Calculated properties

With r2SCAN+SOC, we obtain for tetragonal TiNi6Al (#123) a spin magnetization of 0.07 T.